TeO3 [R-3c] was studied in the RPA on two polymorphs, where its RPA correction to the energy relative to the starting structure equals 0.0 meV/atom and its E_RPA − E_RPA(start) equals 0.0 meV/atom.